Simulation summary

BaCa2Ti2H14 in #139 | PET-MAD corrected by r2SCAN, by classical dynamics (remark: an upper limit) | log10 of H's tracer diffusion coefficient (or its upper limit) at 600 K with 2% of its sites empty, in dynamics under a potential corrected by DFT -7.34 cm²/s | log ionic conductivity of H (or its upper limit) at 600 K with 2% of its sites empty -1.99 log₁₀ of S/cm